Calculated properties

With r2SCAN+D3(BJ), we obtain for the Zr-Ir-Cu-Zn compound ZrIrCuZn in I-4m2 an E_f of -0.44 eV/atom. Calculations on the Nb-Ag compound NbAg5 in P4/mmm with PBEsol yield an E_f of 0.09 eV/atom.